- LiLuHf4Zr15O39 in P1: DFT-r2SCAN net magnetic moment 0.00 μB/formula unit
- yttrium cadmium zinc silicide Y2CdZn2Si in P3m1: DFT-r2SCAN total spin moment 0.00 μB per formula unit
- SrRu4Sb12 in Im-3: DFT-r2SCAN net magnetic moment 0.00 μB/formula unit
- cubic CsSrBr3 in Pm-3m: DFT-r2SCAN net moment per formula unit 0.00 μB
- calcium manganese ruthenium silicide Ca4Mn3RuSi4 in P-4m2: DFT-r2SCAN (remark: the magnetic order is undecided) net magnetic moment 2.63 μB/formula unit
- intermetallic IrCo3 in P-6m2: DFT-r2SCAN total spin moment 6.02 μB per formula unit
- scandium magnesium zirconium silicide Sc3Mg2ZrSi4 in Amm2: DFT-r2SCAN magnetic moment 0.00 μB per formula unit
- Ti11SiO24 in C2: r²SCAN+U total spin moment per formula unit 0.00 μB